Calculated properties

Task: estimate the PBEsol + SOC result for Sn3ZnSr2 (P6_3/mmc, no. 194).
Answer: temperature coefficient of resistivity at 300 K 0.34 % per K, ρ(77 K) 18 μΩ-cm, ρ_wire (8 nm, 300 K, best of three axes) 160 μΩ-cm, 300 K current-weighted mean free path of conduction electrons 12 nm, Drude momentum relaxation time at 300 K 25 fs and electronic contribution to the thermal conductivity at 300 K (Wiedemann–Franz law) 8.5 W m-1 K-1

Task: estimate the DFT-r2SCAN result for scandium trialuminide (R-3m, no. 166).
Answer: temperature coefficient of resistivity at 300 K 0.40 % per K, ρ(77 K) 1.3 μΩ-cm, ρ_wire (8 nm, 300 K, best of three axes) 33 μΩ-cm, 300 K current-weighted mean free path of conduction electrons 15 nm, Drude momentum relaxation time at 300 K 20 fs and electronic contribution to the thermal conductivity at 300 K (Wiedemann–Franz law) 51 W m-1 K-1

Q: What does PBEsol + SOC give for IST (Immm, no. 71)?
A: The temperature coefficient of resistivity at 300 K is 0.34 % per K, the ρ(77 K) is 3.3 μΩ-cm, the ρ_wire (8 nm, 300 K, best of three axes) is 25 μΩ-cm, the 300 K current-weighted mean free path of conduction electrons is 11 nm, the Drude momentum relaxation time at 300 K is 9.1 fs and the electronic contribution to the thermal conductivity at 300 K (Wiedemann–Franz law) is 47 W m-1 K-1.